When Ba2NH [R-3m] is calculated with r2SCANh, the cell volume V (hexagonal axes, Z = 3) is 287.9 Å³ and the volume per atom is 23.99 Å³.
When orthorhombic NbNi2 [Cmcm, #63] is calculated with PBEsol, the conventional cell volume is 153.4 Å³ and the number of formula units Z is 4.
When rhombohedral CoNbO3 [R-3, #148] is calculated with PBEsol, the cell volume (hexagonal axes, 30 atoms) is 316.3 Å³.
When orthorhombic NbSTe [Imma, #74] is calculated with PBEsol, the unit cell volume is 261.4 Å³ and the number of atoms in the cell is 12.